Calculated properties

DFT-r2SCAN gives Ge₂Li₁₁Si₂ (space group C2/m) a volume of the conventional unit cell of 439.2 Å³ and a number of atoms in the cell of 30. Stillinger-Weber (force field) predicts that CdS₅TeZn₅ (space group P3m1) has a volume of the conventional unit cell (Z = 1) of 264.4 Å³. DFT-r2SCAN predicts that HfMo2O5 (space group P-1) has a volume of the conventional unit cell of 189.0 Å³ and a number of atoms in the cell of 16. DFT-r2SCAN gives Ba₂CdIn (space group Fm3̄m) a volume of the conventional unit cell (Z = 4) of 613.4 Å³. DFT-PBEsol predicts that L21 GaNi₂Ta has a volume of the conventional unit cell of 206.0 Å³ and a number of formula units Z of 4. DFT (LDA) gives AgHfPt (space group I4mm) a volume of the conventional unit cell (Z = 2) of 101.4 Å³ and a volume per atom of 16.89 Å³. optPBE-vdW predicts that FHg (space group I4/mmm) has a volume of the conventional unit cell of 158.5 Å³, a number of atoms in the cell of 8 and a volume per atom of 19.81 Å³. DFT-r2SCAN predicts that CaPt2Ge2 (space group C2/m) has a volume of the conventional unit cell (10 atoms) of 190.9 Å³. DFT-r2SCAN predicts that TlLaO3 (space group R-3) has a volume of the conventional unit cell (hexagonal axes, 30 atoms) of 478.8 Å³. DFT-PBE predicts that fcc Cu has a volume of the conventional unit cell (4 atoms) of 47.73 Å³ and a volume per atom of 11.93 Å³. DFT-HSE06 gives O₅SbTa (space group Cc) a volume of the conventional unit cell of 329.3 Å³ and a number of atoms in the cell of 28. r2SCAN+rVV10 gives RhSiTe₃ (space group R3̄) a volume of the conventional unit cell (hexagonal axes, Z = 6) of 793.8 Å³. DFT (LDA) predicts that Al₂SeSn (space group I4̄2d) has a volume of the conventional unit cell (Z = 4) of 420.1 Å³. DFT-PBE gives C₃N₃Nb₄Zr₂ (space group P3m1) a volume of the conventional unit cell (12 atoms) of 136.8 Å³ and a volume per atom of 11.40 Å³. AM05 gives Ga₁₂W (space group Im3̄) a volume of the conventional unit cell (Z = 2) of 427.2 Å³. HSE06+D3(BJ) gives N (space group C2/c) (remark: doubtful: it relaxed to a cell whose proportions differ from the given one's by over 8%) a volume of the conventional unit cell (8 atoms) of 167.2 Å³. PBE+U predicts that Cd₃Cr₂O₇ (space group Cmcm) has a volume of the conventional unit cell (Z = 4) of 564.0 Å³. LAK gives Ba₂O₆TaTl (space group Fm3̄m) a volume of the conventional unit cell (40 atoms) of 617.4 Å³ and a volume per atom of 15.44 Å³. r2SCAN+rVV10 gives CrCsSe₃ (space group P1̄) a volume of the conventional unit cell of 301.4 Å³ and a number of formula units Z of 2. MACE-MPA-0 (machine-learned potential) predicts that GeN₈Si₂Sn₂Zr (space group Pm) has a volume of the conventional unit cell of 198.4 Å³ and a number of atoms in the cell of 14. r2SCAN+rVV10 predicts that LaPS (space group Pnma) has a volume of the conventional unit cell of 272.2 Å³, a number of formula units Z of 4 and a volume per atom of 22.68 Å³. r2SCAN+rVV10 predicts that AgBi₂O₆Sb (space group P2₁/c) has a volume of the conventional unit cell of 278.4 Å³ and a number of atoms in the cell of 20. DFT-r2SCAN gives InTaSe4 (space group P2/c) a volume of the conventional unit cell of 299.5 Å³ and a number of formula units Z of 2. DFT-r2SCAN gives B₂Co₅Sm₂ (space group Cmcm) a volume of the conventional unit cell (Z = 8) of 907.9 Å³.